Computed values

Mn2Pd5Si [Pbam]; r²SCAN; cell volume V (16 atoms): 231.8 Å³; volume per atom: 14.49 Å³
rhombohedral RbK2Ag3P2 [R-3m]; r2SCAN+rVV10; cell volume V (hexagonal axes, Z = 3): 628.3 Å³
SrCdGa3 [I-4m2]; r²SCAN; cell volume V (Z = 2): 221.0 Å³
monoclinic HfZr2GeSi2N8 [Pm]; PBE; cell volume V (Z = 1): 197.9 Å³
Mo3Nb2Cr3N8 [Pm]; MACE-MPA-0 (machine-learned potential) (remark: not the ground state; doubtful: it relaxed to a cell whose proportions differ from the given one's by over 8%); cell volume V: 158.6 Å³; number of atoms in the cell: 16
tetragonal RuAl2 [I4/mmm]; WC; cell volume V (Z = 2): 83.07 Å³; volume per atom: 13.84 Å³
rhombohedral CoAuSn6 [R-3]; HSE06; cell volume V (hexagonal axes, 24 atoms): 571.3 Å³; volume per atom: 23.80 Å³
LiAuSe [Cmcm]; PET-OMAD-S (machine-learned potential); cell volume V (12 atoms): 292.2 Å³
rhombohedral MgTc4O8 [R-3m]; PBEsol; cell volume V (hexagonal axes, Z = 3): 423.5 Å³
monoclinic Li2CaMgN2 [P21/m]; r²SCAN; cell volume V (12 atoms): 146.2 Å³
rhombohedral BaAl2SnO6 [R32]; SevenNet-0+D3(BJ) (machine-learned potential); cell volume V (hexagonal axes, 30 atoms): 335.6 Å³
tetragonal Ba2NbSnO6 [P4/mmm]; r²SCAN; cell volume V (Z = 1): 142.3 Å³
orthorhombic IrPtGe2 [Pmn21]; r²SCAN; cell volume V (Z = 2): 127.4 Å³; volume per atom: 15.93 Å³
Cs2BaSrBi2 [P-4m2]; HSE06; cell volume V: 319.8 Å³; number of formula units Z: 1
rhombohedral CaPd2Sb [R-3m]; r²SCAN; cell volume V (hexagonal axes, Z = 3): 259.4 Å³
orthorhombic Re3C [Cmcm]; SevenNet-l3i5 (machine-learned potential); cell volume V (16 atoms): 202.9 Å³; volume per atom: 12.68 Å³
trigonal Al3B3N5P [P3m1]; rev-vdW-DF2; cell volume V: 159.2 Å³; number of formula units Z: 1; volume per atom: 13.27 Å³
rhombohedral Y4Ni2ZnGa [R-3m]; r²SCAN; cell volume V (hexagonal axes, 24 atoms): 502.8 Å³
tetragonal Ta3Mo3C4 [P4mm]; PET-OMat-S (machine-learned potential); cell volume V (Z = 1): 123.1 Å³
trigonal Sr3Ti2ZrO9 [P-3m1]; PBEsol; cell volume V (Z = 1): 187.7 Å³
tetragonal SnTe3 [P4/mmm]; SevenNet-0 (machine-learned potential); cell volume V (Z = 1): 130.1 Å³; volume per atom: 32.53 Å³
orthorhombic CuAlTe2 [Pmn21]; r²SCAN; cell volume V (8 atoms): 220.5 Å³
SrZn2Sb2 [I4/mmm]; r²SCAN; cell volume V: 263.2 Å³; number of formula units Z: 2
beta-Ag2MoO4; vdW-DF3-opt2; cell volume V: 803.6 Å³; number of atoms in the cell: 56
Au2Ga2Te3Se [C2]; HSE06; cell volume V: 458.0 Å³; number of atoms in the cell: 16
rhombohedral AuIrS2 [R-3m]; HSE06; cell volume V (hexagonal axes, Z = 3): 230.8 Å³
A15 Ta3Sb; PBEsol; cell volume V: 143.9 Å³; number of atoms in the cell: 8
cubic MgLaYAl [F-43m]; r2SCAN-L; cell volume V (16 atoms): 426.9 Å³; volume per atom: 26.68 Å³
orthorhombic Zr2VGaN [Cmc21]; PET-OMat-S (machine-learned potential); cell volume V (Z = 4): 308.8 Å³; volume per atom: 15.44 Å³
tetragonal RhPtRuAl3 [P4mm]; PET-OMat-S (machine-learned potential); cell volume V: 83.16 Å³; number of formula units Z: 1; volume per atom: 13.86 Å³
tetragonal MoNi12Ga3 [P4/mmm]; r²SCAN; cell volume V (Z = 1): 178.9 Å³
B1 InAs; r2SCAN-L; cell volume V (8 atoms): 186.2 Å³